With r2SCAN+rVV10, we obtain for Co₂La₆Pt (space group No. 162) a per-atom electron population of the occupied La(5d) states of 2.2, a La 5d-band center vs. EF (occupied states) of -1.68 eV, a per-atom electron population of the occupied La(4f) states of 0.2, a La 4f-band center vs. EF (occupied states) of -1.67 eV, a per-atom electron population of the occupied Co(3d) states of 8.0 and a Co 3d-band center vs. EF (occupied states) of -1.75 eV.
With HSE06 with spin–orbit coupling, we obtain for the In₀.₀₆₂₅Al₀.₇₅Ga₀.₁₈₇₅N–AlN heterointerface (substrate: Al₀.₂₅Ga₀.₇₅N(0001)) a conduction-band offset (AlN minus In₀.₀₆₂₅Al₀.₇₅Ga₀.₁₈₇₅N) of 0.709 eV, a calculated band gap of In₀.₀₆₂₅Al₀.₇₅Ga₀.₁₈₇₅N of 4.399 eV and a calculated band gap of AlN of 5.217 eV.
With HSE06 hybrid DFT, we obtain for Ca₂LaO₆Ru (space group No. 7) (remark: without scattering by spins) a κ_lat (a axis, 300 K, HSE06 BTE) of 2.09 W/mK, a HSE06 phonon thermal conductivity in the b direction at 300 K from Boltzmann transport theory of 2.14 W/mK, a c-axis lattice thermal conductivity at 300 K from the Boltzmann transport equation with HSE06 of 2.01 W/mK, an average isotopically pure lattice thermal conductivity at 300 K (BTE, HSE06) of 2.09 W/mK and a largest eigenvalue of the κl tensor at 300 K (HSE06 + BTE) of 2.14 W/mK.
Calculations on Li on Mg's site in SrMgSi (space group Pnma) with HSE06 hybrid DFT yield a charge-state transition level (0/−) referenced to the VBM of 0.00 eV and a charge-state transition level (0/−) under the CBM of 0.35 eV.